Simulation summary

With r2SCAN+rVV10, we obtain for P-6m2 TaN(10-10) grown on Fm-3m RbF(100) a shortest distance across of 3.14 Å and an interface dipole of 1.75 eV.